Simulation summary

largely disordered Au3Al on amorphous ZrO2 with 4.5 O/nm² between them
functional: r2SCAN with HSE06 band edges
remark: a learned potential made the glass; doubtful
p-SBH: 2.95 eV

crystalline Hf/a-HfSiO4, with 2 interfacial O atoms per nm²
functional: r2SCAN with HSE06 band edges
remark: a learned potential made the glass; doubtful
p-SBH: 4.798 eV

crystalline Ta3Ir/a-HfSiO4, with 4.5 interfacial O atoms per nm²
functional: r2SCAN with HSE06 band edges
remark: a learned potential made the glass; doubtful
p-SBH: 4.281 eV

crystalline HfAlN2/a-ZrO2, with 7 interfacial O atoms per nm²
functional: r2SCAN with HSE06 band edges
remark: a learned potential made the glass; doubtful
p-SBH: 2.67 eV